First-principles data

CsV8MoSn6Sb5 (Cmmm) was studied in r2SCAN+rVV10, where its energy of formation equals -0.22 eV/atom.
a film of Pt(110) (Fm-3m) on Na2S(110) (Fm-3m), lattice match 3 was studied in r2SCAN+rVV10, where its shortest distance across equals 2.34 Å and its interface dipole equals 2.64 eV.
YRuPtGe2 (I-4m2) was studied in r²SCAN, where its field gradient Vzz (Y) equals -3.31 ×10²¹ V/m², its field gradient's asymmetry (Y) equals 0.00, its field gradient Vzz (Ru) equals -3.90 ×10²¹ V/m², its field gradient's asymmetry (Ru) equals 0.00, its quadrupole coupling size (Ru) equals 43.4 MHz and its highest NQR line (Ru) equals 13.0 MHz.
Within r2SCAN+rVV10, Sn3Se2I2 (No. 12) is found to have a volume of 34.2 Å³/atom.